Q: What does r2SCAN+rVV10 give for BiBa₂TlS₄ (Cmmm, #65)?
A: The formation energy per atom is -1.5 eV per atom.